Calculated properties

crystal  space group  theory  remark  result
Zn4FeZr5  P4/mmm  r²SCAN  -  cell volume V 180.2 Å³; number of formula units Z 1
ZrHfCa2O6  P4/mmm  PBEsol  -  cell volume V 136.4 Å³; number of formula units Z 1
TaTi2Ge3  Pmmm  HSE12s  -  cell volume V (Z = 1) 95.10 Å³
Sn3Mn4Sr4Ge  I4mm  HSEsol  not the ground state; doubtful  cell volume V (24 atoms) 655.1 Å³
cubic BaF2  -  WC  -  cell volume V (Z = 4) 235.1 Å³; volume per atom 19.59 Å³
NbTaN2  P4/mmm  PBE  -  cell volume V 43.13 Å³; number of formula units Z 1
GaZnAuAg2  P21/m  r²SCAN  -  cell volume V 164.1 Å³; number of formula units Z 2
Fe4Co5  I4/mmm  r²SCAN  -  cell volume V (Z = 2) 204.5 Å³; volume per atom 11.36 Å³
Ga4Mg2Sc3  C2/m  r²SCAN  -  cell volume V (18 atoms) 340.4 Å³; volume per atom 18.91 Å³
ScAgMgTe3  Cm  HSE03  -  cell volume V (Z = 2) 411.2 Å³
Ti5ZrO6  P-62m  r²SCAN  -  cell volume V (Z = 1) 127.4 Å³; volume per atom 10.62 Å³
Rb2PdO2  Immm  HSE06  -  cell volume V (10 atoms) 180.0 Å³
CuCN2  Cmcm  SevenNet-l3i5 (machine-learned potential)  -  cell volume V 186.5 Å³; number of atoms in the cell 16
Ba4Te3Se  Pm-3m  optB86b-vdW  -  cell volume V (8 atoms) 328.3 Å³; volume per atom 41.04 Å³
La2Zn4C2AsP  P4mm  MACE-MPA-0 (machine-learned potential)  -  cell volume V (10 atoms) 187.1 Å³
Zn2PbN2  P-3m1  PBEsol  -  cell volume V (5 atoms) 69.65 Å³; volume per atom 13.93 Å³
Mo3Ti  R-3m  EAM (force field)  -  cell volume V (hexagonal axes) 192.1 Å³; number of formula units Z 3
Ta26ThC27  Fm-3m  r²SCAN  -  cell volume V 2458 Å³; number of atoms in the cell 216
InKTe2  I4/mcm  PBEsol  -  cell volume V (16 atoms) 533.1 Å³
AuLa2Si2  C2/m  r²SCAN  -  cell volume V 484.8 Å³; number of formula units Z 4
CaRhNiSi2  I-4m2  r²SCAN  -  cell volume V (Z = 2) 158.4 Å³
Al4MgRh5  P4/mmm  r²SCAN  -  cell volume V 134.8 Å³; number of formula units Z 1; volume per atom 13.48 Å³
Pb7MgSe8  C2/m  PET-OMAD-S (machine-learned potential)  -  cell volume V (32 atoms) 877.0 Å³
Ir3SrGe3  I4/mmm  r²SCAN  -  cell volume V 552.4 Å³; number of atoms in the cell 28; volume per atom 19.73 Å³
HgSr  Pm-3m  LDA  -  cell volume V 57.14 Å³; number of atoms in the cell 2; volume per atom 28.57 Å³
HgTi3C  Pm-3m  PBEsol  -  cell volume V 73.00 Å³; number of atoms in the cell 5
Ti4Ca3BaO12  Im-3m  rigid-ion Morse (force field)  -  cell volume V (40 atoms) 470.2 Å³
Zn5Ga  P-6m2  r²SCAN  -  cell volume V (Z = 1) 90.06 Å³
Zr4PSBr4  P-3m1  vdW-DF3-opt2  -  cell volume V 229.9 Å³; number of formula units Z 1
rocksalt GaP  -  r²SCAN  -  cell volume V 134.1 Å³; number of formula units Z 4; volume per atom 16.76 Å³
YPd2  Cmcm  r²SCAN  -  cell volume V (12 atoms) 225.2 Å³; volume per atom 18.77 Å³
Tl2Pt2O7  Fd-3m  r²SCAN+rVV10  -  cell volume V 1047 Å³; number of formula units Z 8